Task: estimate the r²SCAN result for La<sub>2</sub>In<sub>2</sub>Sn (space group C2/m, no. 12).
Answer: Fermi-level DOS including spin-orbit effects 0.16 per eV per atom